Computed values

Within HSE06, NiV4S8 [#194] is found to have a calculated band gap of 0.82 eV. Within r²SCAN+rVV10, amorphous Nb0.4Hf0.3La0.2Ti0.1O2.1 (remark: a learned potential made the glass) is found to have a harmonic heat capacity (100 K) of 0.160 J/(g K), a harmonic heat capacity (150 K) of 0.237 J/(g K), a harmonic heat capacity (200 K) of 0.296 J/(g K), a harmonic heat capacity (250 K) of 0.340 J/(g K), a harmonic heat capacity (300 K) of 0.373 J/(g K) and a harmonic heat capacity (400 K) of 0.415 J/(g K).